Within r²SCAN+rVV10 shifted to the HSE06 gap, CsHoS2 (space group P6_3/mmc, hexagonal) (remark: 4f levels left out) is found to have an E_onset (direct absorption, α = 1/μm) of 3.78 eV, a calculated E_onset − E_g of 0.71 eV, an E_onset (direct absorption, α = 10/μm) of 3.93 eV, an α at 589 nm (direct transitions only) of 0.00 per μm and a photovoltaic efficiency limit of a 0.5 μm film from direct optical transitions of 0.2 %.
Within r²SCAN+rVV10 shifted to the HSE06 gap, C8H3B2Br4MnO3 (space group P-1, triclinic) is found to have an E_onset (direct absorption, α = 1/μm) of 3.93 eV, a calculated E_onset − E_g of 0.04 eV, an E_onset (direct absorption, α = 10/μm) of 3.98 eV, an α at 589 nm (direct transitions only) of 0.00 per μm and a photovoltaic efficiency limit of a 0.5 μm film from direct optical transitions of 0.1 %.
Within r²SCAN+rVV10 shifted to the HSE06 gap, C2H6ClN5 (space group P2_12_12_1, orthorhombic) is found to have an E_onset (direct absorption, α = 1/μm) of 5.14 eV, a calculated E_onset − E_g of 0.09 eV, an E_onset (direct absorption, α = 10/μm) of 5.16 eV, an α at 589 nm (direct transitions only) of 0.00 per μm and a photovoltaic efficiency limit of a 0.5 μm film from direct optical transitions of 0.0 %.
C10H14O4Pd (space group P21/c) was studied in r²SCAN+rVV10 shifted to the HSE06 gap, where its E_onset (direct absorption, α = 1/μm) equals 4.19 eV, its calculated E_onset − E_g equals 0.36 eV, its E_onset (direct absorption, α = 10/μm) equals 4.34 eV, its α at 589 nm (direct transitions only) equals 0.00 per μm and its photovoltaic efficiency limit of a 0.5 μm film from direct optical transitions equals 0.0 %.
Within r²SCAN+rVV10 shifted to the HSE06 gap, Tl2BiInCl6 (space group R3, rhombohedral) is found to have an E_onset (direct absorption, α = 1/μm) of 3.27 eV, a calculated E_onset − E_g of 0.50 eV, an E_onset (direct absorption, α = 10/μm) of 3.30 eV, an α at 589 nm (direct transitions only) of 0.00 per μm and a photovoltaic efficiency limit of a 0.5 μm film from direct optical transitions of 2.0 %.
Ag3PuCl6 (space group R-3, rhombohedral) was studied in r²SCAN+rVV10 shifted to the HSE06 gap, where its E_onset (direct absorption, α = 1/μm) equals 4.08 eV, its calculated E_onset − E_g equals 0.71 eV, its E_onset (direct absorption, α = 10/μm) equals 4.96 eV, its α at 589 nm (direct transitions only) equals 0.00 per μm and its photovoltaic efficiency limit of a 0.5 μm film from direct optical transitions equals 0.6 %.
Within r²SCAN+U shifted to the HSE06 gap, BaHo2CoO5 (space group Pnma, orthorhombic) (remark: 4f levels left out) is found to have an E_onset (direct absorption, α = 1/μm) of 4.00 eV, a calculated E_onset − E_g of 0.13 eV, an E_onset (direct absorption, α = 10/μm) of 5.28 eV, an α at 589 nm (direct transitions only) of 0.00 per μm and a photovoltaic efficiency limit of a 0.5 μm film from direct optical transitions of 0.0 %.
SrCaLaSbO6 (space group P-1, triclinic) was studied in r²SCAN shifted to the HSE06 gap, where its E_onset (direct absorption, α = 1/μm) equals 5.95 eV, its calculated E_onset − E_g equals 0.59 eV, its E_onset (direct absorption, α = 10/μm) equals 6.37 eV, its α at 589 nm (direct transitions only) equals 0.00 per μm and its photovoltaic efficiency limit of a 0.5 μm film from direct optical transitions equals 0.0 %.
SnO2Se2Cl8 (space group C2/c) was studied in r²SCAN+rVV10 shifted to the HSE06 gap, where its E_onset (direct absorption, α = 1/μm) equals 4.25 eV, its calculated E_onset − E_g equals 0.22 eV, its E_onset (direct absorption, α = 10/μm) equals 4.50 eV, its α at 589 nm (direct transitions only) equals 0.00 per μm and its photovoltaic efficiency limit of a 0.5 μm film from direct optical transitions equals 0.0 %.
Within r²SCAN shifted to the HSE06 gap with spin–orbit coupling, LiI (space group P6_3/mmc, hexagonal) is found to have an E_onset (direct absorption, α = 1/μm) of 5.09 eV, a calculated E_onset − E_g of 0.05 eV, an E_onset (direct absorption, α = 10/μm) of 5.57 eV, an α at 589 nm (direct transitions only) of 0.00 per μm and a photovoltaic efficiency limit of a 0.5 μm film from direct optical transitions of 0.0 %.
ordered K1.5Li0.5PdO3 (space group C2/m, monoclinic) was studied in r²SCAN shifted to the HSE06 gap, where its E_onset (direct absorption, α = 1/μm) equals 3.09 eV, its calculated E_onset − E_g equals 0.12 eV, its E_onset (direct absorption, α = 10/μm) equals 3.23 eV, its α at 589 nm (direct transitions only) equals 0.00 per μm and its photovoltaic efficiency limit of a 0.5 μm film from direct optical transitions equals 3.3 %.
MnSb2F12 (space group P-1) was studied in r²SCAN+U+rVV10 shifted to the HSE06 gap, where its E_onset (direct absorption, α = 1/μm) equals 5.24 eV, its calculated E_onset − E_g equals 0.61 eV, its E_onset (direct absorption, α = 10/μm) equals 5.76 eV, its α at 589 nm (direct transitions only) equals 0.00 per μm and its photovoltaic efficiency limit of a 0.5 μm film from direct optical transitions equals 0.0 %.
Lu2WO6 (space group C2/c, monoclinic) was studied in r²SCAN shifted to the HSE06 gap, where its E_onset (direct absorption, α = 1/μm) equals 4.54 eV, its calculated E_onset − E_g equals 0.64 eV, its E_onset (direct absorption, α = 10/μm) equals 4.96 eV, its α at 589 nm (direct transitions only) equals 0.00 per μm and its photovoltaic efficiency limit of a 0.5 μm film from direct optical transitions equals 0.0 %.
CaPb3Br8 (space group R-3m, rhombohedral) was studied in r²SCAN+rVV10 shifted to the HSE06 gap, where its E_onset (direct absorption, α = 1/μm) equals 3.79 eV, its calculated E_onset − E_g equals 0.36 eV, its E_onset (direct absorption, α = 10/μm) equals 4.48 eV, its α at 589 nm (direct transitions only) equals 0.00 per μm and its photovoltaic efficiency limit of a 0.5 μm film from direct optical transitions equals 0.7 %.
Rb3U2NpO9 (space group P-3m1, trigonal) was studied in r²SCAN shifted to the HSE06 gap, where its E_onset (direct absorption, α = 1/μm) equals 4.06 eV, its calculated E_onset − E_g equals 0.95 eV, its E_onset (direct absorption, α = 10/μm) equals 5.26 eV, its α at 589 nm (direct transitions only) equals 0.00 per μm and its photovoltaic efficiency limit of a 0.5 μm film from direct optical transitions equals 0.2 %.
Fr2PoBr2Cl4 (space group I4/mmm, tetragonal) was studied in r²SCAN+rVV10 shifted to the HSE06 gap, where its E_onset (direct absorption, α = 1/μm) equals 3.92 eV, its calculated E_onset − E_g equals 0.38 eV, its E_onset (direct absorption, α = 10/μm) equals 3.98 eV, its α at 589 nm (direct transitions only) equals 0.00 per μm and its photovoltaic efficiency limit of a 0.5 μm film from direct optical transitions equals 0.1 %.
CsZnPdF5 (space group Imma, orthorhombic) was studied in r²SCAN shifted to the HSE06 gap, where its E_onset (direct absorption, α = 1/μm) equals 3.28 eV, its calculated E_onset − E_g equals 0.36 eV, its E_onset (direct absorption, α = 10/μm) equals 5.49 eV, its α at 589 nm (direct transitions only) equals 0.00 per μm and its photovoltaic efficiency limit of a 0.5 μm film from direct optical transitions equals 1.8 %.
RbSrUBr6 (space group P-31c) was studied in r²SCAN+U shifted to the HSE06 gap, where its E_onset (direct absorption, α = 1/μm) equals 3.30 eV, its calculated E_onset − E_g equals 0.01 eV, its E_onset (direct absorption, α = 10/μm) equals 3.59 eV, its α at 589 nm (direct transitions only) equals 0.00 per μm and its photovoltaic efficiency limit of a 0.5 μm film from direct optical transitions equals 1.8 %.
ordered Rb0.5Na0.5ScCl4 (space group R-3, rhombohedral) was studied in r²SCAN+rVV10 shifted to the HSE06 gap, where its E_onset (direct absorption, α = 1/μm) equals 6.11 eV, its calculated E_onset − E_g equals 0.01 eV, its E_onset (direct absorption, α = 10/μm) equals 6.17 eV, its α at 589 nm (direct transitions only) equals 0.00 per μm and its photovoltaic efficiency limit of a 0.5 μm film from direct optical transitions equals 0.0 %.
CHN5O3 (space group Cc, monoclinic) was studied in r²SCAN+rVV10 shifted to the HSE06 gap, where its E_onset (direct absorption, α = 1/μm) equals 4.68 eV, its calculated E_onset − E_g equals 0.04 eV, its E_onset (direct absorption, α = 10/μm) equals 4.69 eV, its α at 589 nm (direct transitions only) equals 0.00 per μm and its photovoltaic efficiency limit of a 0.5 μm film from direct optical transitions equals 0.0 %.
Ca2SnO4 (space group Pccn) was studied in r²SCAN shifted to the HSE06 gap, where its E_onset (direct absorption, α = 1/μm) equals 4.91 eV, its calculated E_onset − E_g equals 0.14 eV, its E_onset (direct absorption, α = 10/μm) equals 5.74 eV, its α at 589 nm (direct transitions only) equals 0.00 per μm and its photovoltaic efficiency limit of a 0.5 μm film from direct optical transitions equals 0.0 %.
Within r²SCAN+rVV10 shifted to the HSE06 gap, Rb6BrCl5 (space group C2/m, monoclinic) is found to have an E_onset (direct absorption, α = 1/μm) of 6.06 eV, a calculated E_onset − E_g of 0.03 eV, an E_onset (direct absorption, α = 10/μm) of 6.95 eV, an α at 589 nm (direct transitions only) of 0.00 per μm and a photovoltaic efficiency limit of a 0.5 μm film from direct optical transitions of 0.0 %.
C24H32CuN4O6 (space group P-1, triclinic) was studied in r²SCAN+rVV10 shifted to the HSE06 gap, where its E_onset (direct absorption, α = 1/μm) equals 4.32 eV, its calculated E_onset − E_g equals 0.41 eV, its E_onset (direct absorption, α = 10/μm) equals 5.40 eV, its α at 589 nm (direct transitions only) equals 0.00 per μm and its photovoltaic efficiency limit of a 0.5 μm film from direct optical transitions equals 0.0 %.
Within r²SCAN shifted to the HSE06 gap, AgBiP2O7 (space group P2_1/c, monoclinic) is found to have an E_onset (direct absorption, α = 1/μm) of 5.04 eV, a calculated E_onset − E_g of 0.26 eV, an E_onset (direct absorption, α = 10/μm) of 6.20 eV, an α at 589 nm (direct transitions only) of 0.00 per μm and a photovoltaic efficiency limit of a 0.5 μm film from direct optical transitions of 0.0 %.
BaAl2Se2S2 (space group Cccm) was studied in r²SCAN+rVV10 shifted to the HSE06 gap, where its E_onset (direct absorption, α = 1/μm) equals 4.67 eV, its calculated E_onset − E_g equals 0.34 eV, its E_onset (direct absorption, α = 10/μm) equals 5.29 eV, its α at 589 nm (direct transitions only) equals 0.00 per μm and its photovoltaic efficiency limit of a 0.5 μm film from direct optical transitions equals 0.0 %.
Li2HfO3 (space group C2/c) was studied in r²SCAN shifted to the HSE06 gap, where its E_onset (direct absorption, α = 1/μm) equals 6.58 eV, its calculated E_onset − E_g equals 0.56 eV, its E_onset (direct absorption, α = 10/μm) equals 6.95 eV, its α at 589 nm (direct transitions only) equals 0.00 per μm and its photovoltaic efficiency limit of a 0.5 μm film from direct optical transitions equals 0.0 %.
Within r²SCAN shifted to the HSE06 gap, Na3AsSO3·7H2O (space group P21) is found to have an E_onset (direct absorption, α = 1/μm) of 5.42 eV, a calculated E_onset − E_g of 0.32 eV, an E_onset (direct absorption, α = 10/μm) of 6.60 eV, an α at 589 nm (direct transitions only) of 0.00 per μm and a photovoltaic efficiency limit of a 0.5 μm film from direct optical transitions of 0.0 %.
Within r²SCAN+rVV10 shifted to the HSE06 gap, K2AgAuS2 (space group C2/m) is found to have an E_onset (direct absorption, α = 1/μm) of 3.60 eV, a calculated E_onset − E_g of 0.54 eV, an E_onset (direct absorption, α = 10/μm) of 3.79 eV, an α at 589 nm (direct transitions only) of 0.00 per μm and a photovoltaic efficiency limit of a 0.5 μm film from direct optical transitions of 0.8 %.
Within r²SCAN+rVV10 shifted to the HSE06 gap, Cs4PoO4 (space group P-1, triclinic) is found to have an E_onset (direct absorption, α = 1/μm) of 3.28 eV, a calculated E_onset − E_g of 0.03 eV, an E_onset (direct absorption, α = 10/μm) of 3.76 eV, an α at 589 nm (direct transitions only) of 0.00 per μm and a photovoltaic efficiency limit of a 0.5 μm film from direct optical transitions of 2.3 %.
Within r²SCAN+rVV10 shifted to the HSE06 gap, CsGaThS4 (space group P2_1/m, monoclinic) is found to have an E_onset (direct absorption, α = 1/μm) of 3.66 eV, a calculated E_onset − E_g of 0.60 eV, an E_onset (direct absorption, α = 10/μm) of 3.86 eV, an α at 589 nm (direct transitions only) of 0.00 per μm and a photovoltaic efficiency limit of a 0.5 μm film from direct optical transitions of 0.9 %.
C12H10O2 (space group P-1, triclinic) was studied in r²SCAN+rVV10 shifted to the HSE06 gap, where its E_onset (direct absorption, α = 1/μm) equals 4.11 eV, its calculated E_onset − E_g equals 0.02 eV, its E_onset (direct absorption, α = 10/μm) equals 4.22 eV, its α at 589 nm (direct transitions only) equals 0.00 per μm and its photovoltaic efficiency limit of a 0.5 μm film from direct optical transitions equals 0.0 %.
Within r²SCAN+rVV10 shifted to the HSE06 gap, C13H21NO2 (space group P-1) is found to have an E_onset (direct absorption, α = 1/μm) of 5.51 eV, a calculated E_onset − E_g of 0.00 eV, an E_onset (direct absorption, α = 10/μm) of 5.78 eV, an α at 589 nm (direct transitions only) of 0.00 per μm and a photovoltaic efficiency limit of a 0.5 μm film from direct optical transitions of 0.0 %.